Q: What does DFT-r2SCAN give for 4H-Cu in P63/mmc?
A: The free-carrier plasma frequency is 8.9 eV, the r.m.s. band velocity at the Fermi level is 1.08 ×10⁶ m/s, the N_↑(E$_{F}$) + N_↓(E$_{F}$) is 0.30 per eV per atom, the EPC constant λ is 0.14, the λ$_{tr}$ is 0.14 and the λ$_{tr}$-weighted median phonon energy is 18 meV.
Experiment gives Cu (Fm-3m) a plasma energy of 8.4 eV (300 K, infrared Drude fit) and an electron–phonon coupling constant of 0.08 (femtosecond pump-probe reflectivity).

Q: What does r²SCAN+rVV10 give for orthorhombic KGe$_{3}$As$_{3}$ in Pnma, no. 62?
A: The 1D u$_{rms}$(K) at 298 K is 0.168 Å, the 1D u$_{rms}$(Ge) at 298 K is 0.114 Å and the 1D u$_{rms}$(As) at 298 K is 0.112 Å.

Q: What does DFT-r2SCAN give for Y2PdGe in Amm2?
A: The real permittivity ε′ at 633 nm is 3.9 and the imaginary dielectric function ε$_{2}$(633 nm) is 17.

Q: What does r²SCAN+U give for rhombohedral EuNi$_{2}$V$_{2}$O$_{8}$ in R$\bar{3}$, no. 148?
A: The formation energy per atom is -2.25 eV/atom.

Task: estimate the DFT-r2SCAN result for a neutral vacancy on the Zn sublattice (VZn) in cubic MoZn$_{6}$ in Fm$\bar{3}$m, no. 225 (Zn-rich growth conditions).
Answer: unrelaxed defect formation energy 2.03 eV

Q: What does r²SCAN+rVV10 with HSE06 band edges give for the ZnAs$_{2}$(100)/LaSF(101) interface?
A: The valence band offset of ZnAs$_{2}$ with respect to LaSF is 2.19 eV and the conduction band offset of ZnAs$_{2}$ with respect to LaSF is 0.71 eV.

Task: estimate the DFT-r2SCAN result for monoclinic Ca$_{4}$GdO(BO$_{3}$)$_{3}$ in Cm, no. 8.
Answer: single-crystal elastic constant C33 167 GPa, single-crystal elastic constant C44 28.9 GPa and single-crystal elastic constant C66 52.6 GPa

Task: estimate the r²SCAN+rVV10 result for LaMg3Sb3 in R-3.
Answer: average phonon frequency of the La atoms 96 cm^-1, average phonon frequency of the Mg atoms 213 cm^-1 and average phonon frequency of the Sb atoms 106 cm^-1